crystal & symmetry & case & theory & remark & result \\
\hline
Zr2W3Re & R-3m & (10-17) surface & DFT (LDA) & - & surface energy γ 3.4 J/m^2 \\
BiCaO$_{3}$ & R3, No. 146 & - & DFT-r2SCAN & - & CBM effective mass 5.00 mₑ \\
Y3NiZn & Fmmm & - & DFT-r2SCAN & - & net magnetic moment μ 0.0 Bohr magnetons per atom \\
CuC$_{3}$N$_{3}$H$_{4}$Cl & P-1, No. 2 & - & r2SCAN+rVV10 & - & Pugh's ductility index (B/G) 2.30; compressional wave velocity 4.10 km/s; transverse speed of sound 2.15 km/s; average sound velocity 2.40 km/s; Debye characteristic temperature 324 K; κ$_{min}$ 0.96 W/(m·K) \\
AuPt$_{12}$Hf$_{3}$ & P4/mmm, No. 123 & - & DFT-r2SCAN & - & DOS at E$_{F}$ 0.52 per eV per atom \\
AgZn2GaO4 & I-42m & (101) surface, ending in half a plane of Ag over O, from the bulk band edges & DFT-HSE06 & - & surface electron affinity χ 4.9 eV \\
a-ZnSiGaO$_{x}$ (Zn:Si:Ga = 55:30:15) & - & - & r2SCAN+rVV10 & a learned potential made the glass & specific mass 4.31 g/cm³ \\
Na$_{3}$YC$_{3}$O$_{9}$ & Ama2, No. 40 & - & r2SCAN+SOC & - & bandgap (r2SCAN, SOC included) 5.71 eV \\
half-Heusler NiTbSb & F-43m, No. 216 & electron carriers & DFT-HSE06 & - & S at carrier concentration 1e+18 cm⁻³ and T = 900 K 31 μV K⁻¹; S at carrier concentration 1e+19 cm⁻³ and T = 900 K -156 μV K⁻¹; S at carrier concentration 1e+20 cm⁻³ and T = 900 K -299 μV K⁻¹; S at carrier concentration 1e+21 cm⁻³ and T = 900 K -125 μV K⁻¹ \\
Sc3Hf2Zn3 & Immm & - & DFT-r2SCAN & - & Sc 3d orbital occupancy per atom 2.1; mean energy of the filled scandium 3d states measured from the Fermi level -1.53 eV; Hf 5d orbital occupancy per atom 3.3; mean energy of the filled hafnium 5d states measured from the Fermi level -1.67 eV; Zn 3d orbital occupancy per atom 9.9; mean energy of the filled zinc 3d states measured from the Fermi level -7.30 eV \\
C$_{22}$H$_{18}$N$_{2}$O$_{4}$ & P-1, No. 2 & - & DFT-HSE06 & - & theoretical direct band gap 3.72 eV; theoretical energy gap including spin-orbit interaction 3.49 eV \\
ordered Hg$_{0.5}$Zn$_{0.5}$Se & P-4m2, No. 115 & - & Stillinger-Weber (force field) & - & wavenumber of the lowest-lying optical phonon at the Brillouin zone centre (negative if imaginary) 81.30 cm-1 \\